Simulation summary

HSE06 hybrid DFT predicts that Lu9Al3SO2 in P-3m1 has an elastic stiffness constant C33 of 126.4 GPa, an elastic stiffness constant C44 of 38.53 GPa, a Poisson's ratio (Hill) of 0.317, a polycrystalline P-wave velocity of 3.802 km/s, an aggregate shear-wave velocity VS of 1.967 km/s and a Debye temperature from elastic constants of 237.0 K.

DFT (PBEsol) predicts that Ag5Cu in P4/mmm has an elastic stiffness constant C33 of 136.5 GPa, an elastic stiffness constant C44 of 49.59 GPa, a Poisson's ratio (Hill) of 0.389, a polycrystalline P-wave velocity of 3.928 km/s, an aggregate shear-wave velocity VS of 1.676 km/s and a Debye temperature from elastic constants of 225.0 K.